First-principles data

Within r2SCAN meta-GGA, Sr₂Sc₂(B₂O₅)(BO₃)₂ in P-1 is found to have a unit cell volume of 220.6 Å³ and a number of atoms in the cell of 19.
In₅Pb₂Te₂ in P4/nmm was studied in r²SCAN+rVV10, where its unit-cell volume equals 540.5 Å³ and its number of formula units Z equals 2.
Within r2SCAN meta-GGA, SrCaHf2O6 in Imm2 (remark: doubtful) is found to have a conventional cell volume of 263.8 Å³ and a number of atoms in the cell of 20.
Within r2SCAN meta-GGA, Au₄GeO₄ in P4₂/n is found to have a volume of the unit cell (18 atoms) of 282.8 Å³.